First-principles data

Crystal	Space group	Method	Result
tetragonal Zr$_9$S$_2$	I4$_1$/amd, No. 141	r²SCAN	unit cell volume (Z = 8) 1851 Å³
K2Ti2O5	C2/c	r2SCAN+U	unit cell volume 519.8 Å³; number of formula units Z 4
rhombohedral NaCd$_4$P$_3$	R-3m, No. 166	r²SCAN	unit cell volume (hexagonal axes, 24 atoms) 547.2 Å³
TaRhCoZn	F-43m	r²SCAN	unit cell volume (16 atoms) 223.5 Å³
tetragonal La$_2$In$_3$Sn$_3$	P4mm, No. 99	r²SCAN	unit cell volume (Z = 1) 220.2 Å³
trigonal HfTi$_3$Si$_2$C$_6$	P3m1, No. 156	PBEsol	unit cell volume 149.1 Å³; number of formula units Z 1; volume per atom 12.43 Å³
tetragonal Cs$_2$CuBrCl$_3$	I4mm, No. 107	r2SCAN+U+rVV10	unit cell volume (14 atoms) 433.2 Å³; volume per atom 30.94 Å³
trigonal TlAgTcCl$_6$	P-31c, No. 163	r2SCAN+rVV10	unit cell volume (18 atoms) 502.4 Å³; volume per atom 27.91 Å³
rhombohedral Al$_5$P$_2$As$_2$Bi	R3m, No. 160	r²SCAN	unit cell volume (hexagonal axes) 704.8 Å³; number of atoms in the cell 30
Li5SbSe	I41md	r²SCAN	unit cell volume 505.1 Å³; number of formula units Z 4; volume per atom 18.04 Å³
Ni	-	PBEsol	unit cell volume 41.47 Å³; number of atoms in the cell 4
MoSbF6	R-3	PBEsol	unit cell volume (hexagonal axes) 388.5 Å³; number of atoms in the cell 24; volume per atom 16.19 Å³
Cd6STe5	C2/m	MACE-MPA-0 (machine-learned potential)	unit cell volume 689.1 Å³; number of atoms in the cell 24
cubic LuAl	Pm-3m, No. 221	GAM	unit cell volume 42.70 Å³; number of atoms in the cell 2
cubic ZrAuIn	F-43m, No. 216	r²SCAN	unit cell volume (12 atoms) 270.5 Å³
wurtzite AlAs	-	GFN1-xTB (tight binding)	unit cell volume 86.77 Å³; number of atoms in the cell 4
InAlSb2	C222	MACE-MPA-0 (machine-learned potential)	unit cell volume 208.5 Å³; number of formula units Z 2; volume per atom 26.06 Å³
hexagonal ZrPtGe	P6$_3$mc, No. 186	r2SCAN+SOC	unit cell volume (6 atoms) 107.7 Å³; volume per atom 17.95 Å³
monoclinic Cu$_2$InAlSe$_4$	C2, No. 5	PET-OMat-S (machine-learned potential)	unit cell volume 379.4 Å³; number of formula units Z 2
rhombohedral BiCu$_2$InTe$_4$	R-3m, No. 166	r2SCAN+rVV10	unit cell volume (hexagonal axes) 1420 Å³; number of formula units Z 6
triclinic Si$_3$GeN$_4$O$_2$	P1, No. 1	MACE-MPA-0 (machine-learned potential)	unit cell volume (10 atoms) 126.7 Å³
cubic Na$_2$SrCdCl$_6$	Fm-3m, No. 225	r²SCAN	unit cell volume 1251 Å³; number of atoms in the cell 40; volume per atom 31.28 Å³
monoclinic Ti$_2$TaVC$_2$	Cm, No. 8	PBEsol	unit cell volume 150.5 Å³; number of atoms in the cell 12
zinc-blende LiF	F-43m	r2SCAN+rVV10	unit cell volume 78.08 Å³; number of atoms in the cell 8